HfSiSe (P4/nmm, no. 129)
functional: vdW-DF-cx
volume of the unit cell (Z = 2): 108.7 Å³
volume per atom: 18.11 Å³

HfTiSi2 (P21/m)
functional: MACE-MPA-0 (machine-learned potential)
unit cell volume: 128.1 Å³
number of formula units Z: 2

Zn4Ag4Bi3Sb (I4mm)
functional: PET-OMAD-S (machine-learned potential)
unit cell volume (Z = 2): 491.9 Å³
volume per atom: 20.50 Å³

TiTa2W3 (P4/mmm)
functional: optB86b-vdW
unit cell volume (Z = 1): 98.77 Å³

Tc3Co (P63/mmc)
functional: r2SCAN
unit cell volume (8 atoms): 105.2 Å³

Sc4O4I3Br (Cm, no. 8)
functional: rVV10
cell volume: 528.5 Å³
number of atoms in the cell: 24

AgSn3Te4 (P2/c, no. 13)
functional: r²SCAN+rVV10
conventional cell volume: 470.1 Å³
number of formula units Z: 2

MgCd3Te4 (R3m, no. 160)
functional: PET-OMat-S (machine-learned potential)
cell volume V (hexagonal axes): 861.3 Å³
number of atoms in the cell: 24

Y6Si2Bi (Immm, no. 71)
functional: r2SCAN
unit cell volume: 963.4 Å³
number of atoms in the cell: 36
volume per atom: 26.76 Å³

Ga4AlAs2N3 (P1, no. 1)
functional: PBEsol
conventional cell volume: 148.5 Å³
number of atoms in the cell: 10

beta-HfNBr (R-3m)
functional: r²SCAN+rVV10
cell volume V (hexagonal axes, Z = 6): 329.8 Å³

LuTi2B4C (R-3m)
functional: r2SCAN
cell volume V (hexagonal axes, Z = 3): 236.2 Å³
volume per atom: 9.840 Å³